First-principles data

crystal & space group & system & method & lowest optical phonon frequency at Γ (imaginary shown as negative) [1/cm] \\
\hline
Mg2NbIn & P4/mmm & - & HSE06 hybrid DFT & 149.2 \\
TiPt2Al & Fm-3m & on the lattice of TiCu2Al & r2SCAN meta-GGA & 39.32 \\